Calculated properties

Calculations on IrCo2NiAl4 [R-3m] with r2SCAN meta-GGA (remark: other calculations of this phase find no net moment) yield a total magnetic moment of 1.78 μB/formula unit. With r2SCAN meta-GGA, we obtain for CeF6Mg [No. 84] a total magnetic moment of 0.00 μB/formula unit. With r²SCAN+D4, we obtain for C2Er4O [No. 166] (remark: 4f moments left out) a total magnetic moment of 0.00 μB/formula unit. With DFT-LDA, we obtain for AgMoP2Se6 [No. 5] (remark: another spin order may be lower) a total magnetic moment of 2.92 μB/formula unit. Calculations on spinel CoCr2O4 [No. 227] with DFT-LDA yield a total magnetic moment of 0.00 μB/formula unit. Calculations on LiV2O4 [P2/m] with r2SCAN meta-GGA yield a total magnetic moment of 3.00 μB/formula unit. Calculations on CoFe4La2O15Sr3 [No. 166] with r²SCAN+U yield a total magnetic moment of 19.0 μB/formula unit. With DFT (PBEsol), we obtain for Cd4Co [No. 72] (remark: doubtful; another spin order may be lower) a total magnetic moment of 1.06 μB/formula unit. Calculations on V3CoRh2 [Cmmm] with r2SCAN meta-GGA yield a total magnetic moment of 0.00 μB/formula unit. Calculations on CrO6RuSr2 [No. 12] with r2SCAN meta-GGA yield a total magnetic moment of 0.00 μB/formula unit. Calculations on F7FeGaTl2 [No. 74] with r2SCAN meta-GGA (remark: another spin order may be lower) yield a total magnetic moment of 4.00 μB/formula unit. Calculations on CoRh4Ti5 [No. 123] with DFT (PBEsol) (remark: doubtful) yield a total magnetic moment of 0.17 μB/formula unit. Calculations on akimotoite (MgSiO3) [R-3] with r²SCAN+U yield a total magnetic moment of 0.00 μB/formula unit. With PBEsol+SOC, we obtain for Co4CuIn5 [No. 123] (remark: another spin order may be lower) a total magnetic moment of 1.44 μB/formula unit. Calculations on LaScNpO6 [P-31c] with r²SCAN+U yield a total magnetic moment of 1.00 μB/formula unit. Calculations on GeZr2 [No. 139] with DFT (PBEsol) yield a total magnetic moment of 0.00 μB/formula unit.